Simulation summary

* DyHg3 (P6_3/mmc): r²SCAN stiffness matrix element C11 91.4 GPa, stiffness matrix element C12 64.0 GPa, stiffness matrix element C13 53.4 GPa, stiffness matrix element C33 120 GPa, stiffness matrix element C44 21.1 GPa
* SrAg4Au2 (Cmmm): r²SCAN stiffness matrix element C11 94.2 GPa, stiffness matrix element C12 71.4 GPa, stiffness matrix element C13 62.6 GPa, stiffness matrix element C22 121 GPa, stiffness matrix element C23 74.8 GPa, stiffness matrix element C33 94.1 GPa
* Pd6Sn2P (P-62m): r²SCAN stiffness matrix element C11 224 GPa, stiffness matrix element C12 130 GPa, stiffness matrix element C13 139 GPa, stiffness matrix element C33 167 GPa, stiffness matrix element C44 65.6 GPa
* CaB2S4 (P21/c): r²SCAN stiffness matrix element C44 30.5 GPa, stiffness matrix element C55 28.5 GPa, stiffness matrix element C66 24.5 GPa, stiffness matrix element C15 -3.5 GPa, stiffness matrix element C25 -1.0 GPa, stiffness matrix element C35 -20.2 GPa